Simulation summary

Compound & Space group & Method & Result \\
\hline
wurtzite CdSe & P63mc & Stillinger-Weber (force field) & cell volume V (Z = 2) 110.7 Å³; volume per atom 27.68 Å³ \\
BaMg2Ni3 & P4/mmm & PBEsol & cell volume V 102.2 Å³; number of atoms in the cell 6 \\
rock-salt TlBr & Fm-3m & HSE06 & cell volume V 308.6 Å³; number of atoms in the cell 8 \\
rock-salt RaO & - & r2SCAN & cell volume V (Z = 4) 188.2 Å³ \\
SnZnTe2 & P3m1 & PET-MAD-S 1.6+D3(BJ) (machine-learned potential) & cell volume V 263.3 Å³; number of formula units Z 2; volume per atom 32.91 Å³ \\
FeZn & #123 & PBEsol & cell volume V (Z = 1) 24.19 Å³ \\
Ru$_{4}$RhAl & #187 & PBEsol & cell volume V 80.75 Å³; number of atoms in the cell 6 \\
rock-salt PbTe & - & PBE & cell volume V (8 atoms) 282.6 Å³ \\
Zr3Ti3Ge2Si & P-62m & PET-OMat-S (machine-learned potential) & cell volume V 162.5 Å³; number of formula units Z 1 \\
Ca$_{3}$La$_{2}$Au$_{2}$ & #12 & r2SCAN & cell volume V 451.4 Å³; number of formula units Z 2 \\
monoclinic Nd$_{2}$Ti$_{2}$O$_{7}$ & #4 & r²SCANh & cell volume V 542.1 Å³; number of atoms in the cell 44 \\
TaSe & #187 & r2SCAN & cell volume V (Z = 1) 35.06 Å³ \\